First-principles data

Q: What does r2SCAN, harmonic, at constant volume give for the lanthanum yttrium oxide La3YO6 in R-3, no. 148?
A: The constant-volume heat capacity at 298 K (r2SCAN, harmonic approximation) is 213 J/(mol K).

Task: estimate the PBEsol result for YCuOSe in P4/nmm, no. 129.
Answer: lowest q = 0 optical phonon frequency ν_opt (minus sign if imaginary) 57.43 cm-1, average ε∞ 8.356, average linear thermal expansion coefficient at 300 K 15.53 ppm/K, overall Grueneisen parameter (T = 300 K) 1.801, Cp at 300 K 91.36 J/(mol K) and standard entropy at 298.15 K 126.36 J/(mol K)

Q: What does PBEsol+DMFT give for Ti6Fe4AlIn in I4/mmm?
A: The Sommerfeld coefficient γ is 29.29 mJ/(mol K²).

Q: What does r2SCAN+rVV10 give for SrCuBi intermetallic in P63/mmc, no. 194?
A: The E_hull is 40 meV atom⁻¹, the cohesive energy of the solid is 3.51 eV per atom, the N(EF) is 0.012 per eV per atom, the unrenormalized Sommerfeld coefficient γ0 is 0.09 mJ/(mol K²), the mass per unit volume is 7.34 g/cc and the formation enthalpy with spin-orbit coupling is -0.615 eV per atom.

Task: estimate the PET-OMAD-S (machine-learned potential) result for Be5Ti intermetallic in P6/mmm, no. 191.
Answer: standard entropy at 298.15 K 74.52 J/(mol K)

Q: What does PBEsol+DMFT give for the palladium tin antimonide PdSnSb in F-43m, no. 216?
A: The Sommerfeld coefficient γ is 4.128 mJ/(mol K²).

Task: estimate the PBEsol+DMFT result for TaRh intermetallic in Pmma, no. 51.
Answer: Sommerfeld coefficient γ 4.210 mJ/(mol K²)

Task: estimate the r2SCAN result for Ti12CuZn3 intermetallic in P4/mmm, no. 123.
Answer: E_hull 48 meV atom⁻¹, cohesive energy of the solid 4.11 eV per atom, N(EF) 1.05 per eV per atom, unrenormalized Sommerfeld coefficient γ0 39.5 mJ/(mol K²) and mass per unit volume 5.41 g/cc

Task: estimate the r2SCAN result for HfAuAl2 intermetallic in P4/mmm, no. 123.
Answer: E_hull 48 meV atom⁻¹, cohesive energy of the solid 4.77 eV per atom, N(EF) 0.35 per eV per atom, unrenormalized Sommerfeld coefficient γ0 3.32 mJ/(mol K²), mass per unit volume 10.46 g/cc and formation enthalpy with spin-orbit coupling -0.546 eV per atom

Q: What does r2SCAN give for Y3RuAl3 intermetallic in C2/m, no. 12?
A: The E_hull is 71 meV atom⁻¹, the cohesive energy of the solid is 4.71 eV per atom, the N(EF) is 0.63 per eV per atom, the unrenormalized Sommerfeld coefficient γ0 is 10.43 mJ/(mol K²) and the mass per unit volume is 4.68 g/cc.

Q: What does r2SCAN give for SrYMg6 intermetallic in Amm2, no. 38?
A: The E_hull is 67 meV atom⁻¹, the cohesive energy of the solid is 2.05 eV per atom, the N(EF) is 0.72 per eV per atom, the unrenormalized Sommerfeld coefficient γ0 is 13.52 mJ/(mol K²) and the mass per unit volume is 2.46 g/cc.

Q: What does r2SCAN+rVV10 give for La2GeSb in Cmcm, no. 63?
A: The E_hull is 73 meV atom⁻¹, the cohesive energy of the solid is 5.00 eV per atom, the N(EF) is 0.50 per eV per atom, the unrenormalized Sommerfeld coefficient γ0 is 4.68 mJ/(mol K²), the mass per unit volume is 6.29 g/cc and the formation enthalpy with spin-orbit coupling is -1.171 eV per atom.

Task: estimate the r2SCAN result for Ni5Sb2 alloyed with Fe at 6 of 20 Ni positions and In at 2 of 8 Sb positions (remark: it fails the test of stability).
Answer: relative volume of formation -16.4 %, formation enthalpy -0.0268 eV/atom and ΔE vs. competing phases 0.16 eV/atom

Q: What does r2SCAN give for the strontium calcium germanide Sr2CaGe2 in P4/mbm, no. 127?
A: The E_hull is 96 meV atom⁻¹, the cohesive energy of the solid is 3.32 eV per atom, the N(EF) is 0.64 per eV per atom, the unrenormalized Sommerfeld coefficient γ0 is 7.55 mJ/(mol K²) and the mass per unit volume is 3.94 g/cc.

Q: What does r2SCAN give for SrAg2Sn2 in C2/m?
A: The E_hull is 0.0 meV atom⁻¹, the cohesive energy of the solid is 3.19 eV per atom, the N(EF) is 0.32 per eV per atom, the unrenormalized Sommerfeld coefficient γ0 is 3.75 mJ/(mol K²), the mass per unit volume is 7.00 g/cc and the formation enthalpy with spin-orbit coupling is -0.381 eV per atom.

Task: estimate the r2SCAN result for Ir7Ru intermetallic in P-6m2, no. 187.
Answer: average linear thermal expansion coefficient at 300 K 6.693 ppm/K, overall Grueneisen parameter (T = 300 K) 2.602, Cp at 300 K 200.40 J/(mol K) and standard entropy at 298.15 K 288.72 J/(mol K)

Task: estimate the r2SCAN result for KCrP2S7 in C2, no. 5.
Answer: CV at 50 K 66 J/(mol K), CV at 100 K 131 J/(mol K), CV at 200 K 202 J/(mol K), CV at 298 K 234 J/(mol K), CV at 600 K 263 J/(mol K) and CV at 1000 K 270 J/(mol K)

Q: What does PBEsol+DMFT give for CoPt7 intermetallic in I4/mmm, no. 139?
A: The Sommerfeld coefficient γ is 97.92 mJ/(mol K²).

Task: estimate the r2SCAN+rVV10 result for amorphous Sn15Se85 (remark: a learned potential made the glass).
Answer: vibrational contribution to the entropy at 300 K 5.35 k_B per atom and zero-point energy (ZPE) 24.0 meV atom⁻¹

Q: What does r2SCAN give for Ca6Mg3Zn intermetallic in P21/m, no. 11?
A: The E_hull is 40 meV atom⁻¹, the cohesive energy of the solid is 1.98 eV per atom, the N(EF) is 0.78 per eV per atom, the unrenormalized Sommerfeld coefficient γ0 is 18.4 mJ/(mol K²) and the mass per unit volume is 1.96 g/cc.

Q: What does r2SCAN give for the calcium cobalt ruthenium germanide CaCoRuGe2 in I-4m2, no. 119?
A: The E_hull is 11 meV atom⁻¹, the cohesive energy of the solid is 4.64 eV per atom, the N(EF) is 0.52 per eV per atom, the unrenormalized Sommerfeld coefficient γ0 is 6.10 mJ/(mol K²) and the mass per unit volume is 6.70 g/cc.

Q: What does PBEsol give for the tin silicide SnSi3 in P-3m1, no. 164?
A: The standard entropy at 298.15 K is 103.92 J/(mol K).

Task: estimate the r2SCAN result for VPd6Tl intermetallic in P4/mmm, no. 123.
Answer: E_hull 0.0 meV atom⁻¹, cohesive energy of the solid 4.20 eV per atom, N(EF) 0.56 per eV per atom, unrenormalized Sommerfeld coefficient γ0 10.48 mJ/(mol K²), mass per unit volume 11.94 g/cc and formation enthalpy with spin-orbit coupling -0.281 eV per atom

Task: estimate the r2SCAN result for La2H4S in R-3m, no. 166.
Answer: CV at 50 K 23.8 J/(mol K), CV at 100 K 51.8 J/(mol K), CV at 200 K 79.1 J/(mol K), CV at 298 K 101.5 J/(mol K), CV at 600 K 143.5 J/(mol K) and CV at 1000 K 161.7 J/(mol K)